With r2SCAN, we obtain for Ni_i in ZrO2 glass (site-mean value, electron chemical potential at the VBM, atomic chemical potential from face-centered cubic Ni) (remark: the same calculation in HSE06 failed its lab check; a learned potential made the glass) a defect formation energy (q = +3) of -3.65 eV, a defect formation energy (q = +2) of -3.18 eV, a defect formation energy (q = +1) of -1.05 eV and a defect formation energy (q = 0) of 1.94 eV.